First-principles data

- film of CaMg<sub>2</sub>Sb<sub>2</sub>(0001) [P-3m1] on SrMg<sub>2</sub>Bi<sub>2</sub>(0001) [P-3m1], fit 2: r2SCAN+rVV10 work of separation 1.28 J/m², shortest distance across 2.88 Å, interface dipole 0.0734 eV
- beta-BaZr(PO<sub>4</sub>)<sub>2</sub>: r2SCAN meta-GGA bulk modulus 65 GPa
- monoclinic Cu<sub>2</sub>CdSiSe<sub>3</sub>S (Cm, no. 8), substitutional vanadium on the Cu site: r2SCAN with HSE06 band edges transition level above valence band (+2/+1) 0.40 eV, transition level below conduction band (+2/+1) 1.27 eV, transition level above valence band (+1/0) 1.64 eV, transition level below conduction band (+1/0) 0.04 eV
- tetragonal AgGaSnS<sub>4</sub> (I-4, no. 82): r2SCAN and r2SCAN+rVV10 highest polar longitudinal frequency 380 cm-1
- tetragonal ScTi<sub>2</sub>Ru<sub>3</sub> (P4/mmm, no. 123): r2SCAN meta-GGA volume 15.0 Å³ per atom
- tetragonal LiCu<sub>2</sub>SbS<sub>4</sub> (I-4, no. 82): MS2 (remark: doubtful: it includes the strain energy of another functional's geometry) formation energy -0.43 eV per atom
- Ce3Os4Ge13 (P42mc): r2SCAN meta-GGA nearest neighbours (Os–Ge) 2.50 Å, nearest neighbours (Ge–Ge) 2.58 Å, nearest neighbours (Ce–Ge) 3.10 Å
- Magnéli phase Ti<sub>6</sub>O<sub>11</sub> (P-1, no. 2): r2SCAN+U density 4.24 g/cm³, energy above competing phases 4 meV/atom